Calculated properties

Task: estimate the r²SCAN result for Ca2PtCuN (P4/mmm).
Answer: ΔH$_f$ -0.72 eV per atom

Q: What does r2SCANh give for CuAlSnSe$_4$ (I-4, no. 82)?
A: The total (electronic + ionic) dielectric constant is 9.7.